With r²SCAN, we obtain for Rh2O3(II)-type indium oxide a net spin moment of 0.00 μB/atom.
Calculations on ZnNiSb2S5 in Pm with r2SCAN+rVV10 yield a net spin moment of 0.00 μB/atom.
With r2SCAN+U, we obtain for AgCu4F8 in C2/m a net spin moment of 0.23 μB/atom.
Calculations on KPu2F6 in I4/mmm with r²SCAN yield a net spin moment of 0.00 μB/atom.
With SOGGA, we obtain for Mn2Pt6Ni (010) in Fmmm (film thickness 11.3 Å) (remark: not the ground state) a net spin moment of 0.93 μB/atom.
With r²SCAN, we obtain for Li5Ni7O12 in P1 (remark: the magnetic order is undecided) a net spin moment of 0.12 μB/atom.
With r2SCAN+U, we obtain for La4Co3O9 in Pnma a net spin moment of 0.00 μB/atom.
With r²SCAN, we obtain for Zn2InSbO6 in R3 a net spin moment of 0.00 μB/atom.
Calculations on MgTaRh2 in I4/mmm with r²SCAN yield a net spin moment of 0.00 μB/atom.
Calculations on Pr3Nd2N4 in P-3m1 with rev-vdW-DF2 (remark: 4f moments left out) yield a net spin moment of 0.00 μB/atom.
With r²SCAN, we obtain for alumotantite (aluminum tantalate) a net spin moment of 0.00 μB/atom.
With r²SCAN, we obtain for MnGa2Se2S2 in C2 a net spin moment of 0.00 μB/atom.
Calculations on KNaMnH6 in P4/nmm with HSE yield a net spin moment of 0.33 μB/atom.
Calculations on EuSi(PO4)2 in C2/m with r²SCAN yield a net spin moment of 0.58 μB/atom.
With TASK, we obtain for NiCo2HfO6 in R3 ((0001) in-plane biaxial strain of +2.4%) a net spin moment of 0.59 μB/atom.
With r2SCAN+U, we obtain for CaScMo2O8 in I-4 a net spin moment of 0.00 μB/atom.
With vdW-DF3-opt2, we obtain for MoI2 in Cmce a net spin moment of 0.00 μB/atom.
With r2SCAN+rVV10, we obtain for Sc6Ni3Bi4 in P-4m2 (remark: the magnetic order is undecided) a net spin moment of 0.10 μB/atom.
With r2SCAN+rVV10, we obtain for LaMg3As3 in P6_3mc a net spin moment of 0.00 μB/atom.
With r2SCAN+rVV10, we obtain for sodium permanganate in P2_1/c a net spin moment of 0.00 μB/atom.
With TASK, we obtain for A-type gadolinium oxide a net spin moment of 2.80 μB/atom.
With r²SCAN, we obtain for RbRuTeO6 in P312 a net spin moment of 0.00 μB/atom.
With GGA-PBEsol, we obtain for cubic iron(II,III) oxide (under an applied pressure of 10 GPa) (remark: doubtful: the run may have ended in a false, metastable or unconverged electronic or spin state) a net spin moment of 0.86 μB/atom. In the lab, Fe3O4 (Fd-3m) at ambient pressure shows a saturation moment per atom of 0.586 μB (approximate).
Calculations on Fe9Al2Ga in C2/m (C2/m-type ordering) with r²SCAN yield a net spin moment of 1.77 μB/atom.
Calculations on NbMn2Co3 in Cmmm with r²SCAN yield a net spin moment of 1.68 μB/atom.
With GGA-PBEsol, we obtain for UPt2Sn in P6_3/mmc a net spin moment of 0.34 μB/atom.
With r²SCAN, we obtain for Y4IrAl3 in Pmm2 a net spin moment of 0.06 μB/atom.
With rVV10, we obtain for CaMn2O4 in Pbcm (remark: in its own antiferromagnetic order) a net spin moment of 0.00 μB/atom.
Calculations on WNi3Pt4 in I4/mmm with r²SCAN yield a net spin moment of 0.00 μB/atom.
Calculations on Pt8Ga2AlGe5 in Pm with OFR2 yield a net spin moment of 0.00 μB/atom.
With r²SCAN, we obtain for CrNiRh2 in Pmmm a net spin moment of 0.00 μB/atom.
Calculations on ZrPdSi in Pnma with r²SCAN yield a net spin moment of 0.00 μB/atom.